We ran r2SCAN meta-GGA on the (11-20) rhombohedral AlHf6N surface in R-3 (8.3 Å slab) and found that its γ_surf is 2.16 J/m².
When hexagonal RuSc6Se2 in P-62m is calculated with DFT-LDA (remark: doubtful: it includes the strain energy of another functional's geometry), the formation energy per atom is -0.90 eV per atom.
When orthorhombic CdSTe2Zn2 in C222 (biaxially strained by +1% in the (001) plane) is calculated with HSE06 hybrid DFT, the calculated minimum direct energy gap is 0.833 eV, the energy relative to the unstrained structure is 1.297 meV per atom and the half-trace of the in-plane stress tensor (compression negative) is 0.824 GPa.
When tetragonal F6GaLiZn in P42nm is calculated with r2SCAN meta-GGA, the electric field gradient V_zz at Li is -0.038 ×10²¹ V/m², the η of the EFG at Li is 0.98, the unsigned quadrupole coupling constant (QCC) of Li is 0.037 MHz, the highest-frequency Li NQR line is 0.021 MHz, the electric field gradient V_zz at Zn is 1.69 ×10²¹ V/m² and the η of the EFG at Zn is 0.07.